Computed values

crystal  symmetry  system  theory  remark  result  observed
KSbI4  C2/m, No. 12  -  r²SCAN+rVV10  -  stiffness matrix element C46 -0.3 GPa  -
bismuth oxysulfide (Bi2O2S)  P-3m1, No. 164  -  r²SCAN + spin-orbit coupling  -  undoped conductivity σ along lattice vector a divided by scattering time τ at 900 K 0.0017 ×10¹⁸ per Ω m s; σ_cc/τ at zero doping and T = 900 K 0.0018 ×10¹⁸ per Ω m s  -
Zr2NiSiP  P63/mmc  -  r2SCAN  -  ε″ (interband, 0.5 eV) 31; ε″ (interband, 0.75 eV) 32; ε″ (interband, 1 eV) 14; ε″ (interband, 1.25 eV) 20; ε″ (interband, 1.5 eV) 21; ε″ (interband, 2 eV) 16  -
ScV2O6  Cm  -  r²SCAN+U and HSE06  -  electronic contribution to the dielectric constant 4.10; ionic contribution to the dielectric constant 11.4; index of refraction 2.02; birefringence Δn 0.111; reflectance in the transparent region below the gap 0.115; optical polarizability 14.6 Å³ per formula unit  -
TiTaC  P2_1/m, No. 11  -  PBEsol  -  V/N 13 Å³/atom  -
AuAsTe  Cm  (010) surface, 4.0 Å film  LDA  doubtful: it includes the strain energy of another functional's geometry  γ_surf 0.5 J m-2  -
YIrSeS2  Pnma, No. 62  gap: HSE06, wavelength: 800, thickness: 500  r2SCAN  -  computed Kane energy at the minimum direct band gap 0.07 eV  -
zinc-blende beryllium selenide  -  -  HSE06  -  HSE06 bulk modulus 80 GPa; shear modulus (HSE06) 58 GPa; HSE06 Young's modulus 140 GPa  bulk modulus 92.2 GPa
Ti8Cu3Ag  P4/mmm  -  r2SCAN  -  avg. Bader charge (Cu) -1.20 e; avg. Bader charge (Ag) -1.00 e  -
Mg2HgZn2Se5  I-4m2, No. 119  -  r²SCAN and r²SCAN+rVV10  -  electronic contribution to the dielectric constant 6.04; ionic contribution to the dielectric constant 4.55; index of refraction 2.46; birefringence Δn 0.085; reflectance in the transparent region below the gap 0.178; optical polarizability 37.5 Å³ per formula unit  -
manganese diselenide (MnSe2)  P6_3/mmc, No. 194  using the VSe2 cell parameters  r²SCAN+rVV10  -  softest optical mode frequency at q = 0 (negative if unstable) 19.06 cm⁻¹  -
Ti2AuZn6  Cmmm, No. 65  -  r2SCAN  -  intraband plasma frequency 2.91 eV; Fermi velocity v_F (rms) 3.34 ×10⁵ m/s; λ × ρ_0 21.7 ×10⁻¹⁶ Ω m²; ω_p,min 2.15 eV; largest intraband plasma frequency 3.34 eV; ρλ product along the best axis 15.7 ×10⁻¹⁶ Ω m²  -
Pd3(AsO4)2  P-1, No. 2  temperature: 300 K  r2SCAN  -  κ_L,a 12 W/m-K; b-direction phonon thermal conductivity k_ph 6.1 W/m-K; c-axis phonon thermal conductivity k_ph 8.6 W/m-K  -
ScV2N3  Immm  -  PBEsol  -  computed energy gap 0.0 eV  -
NiPd2Te2  Ibam, No. 72  -  the Boltzmann equation for a metal (r²SCAN, scaled by Ziman's formula, with PBEsol's spin-orbit correction)  -  phonon-limited resistivity at 77 K from the Ziman formula (r2SCAN, including any spin-orbit correction) 8.76 μΩ cm  -
wurtzite BeO  P63mc  O 1s core level  HSE06  -  binding energy with respect to the top of the valence band 527.36 eV  -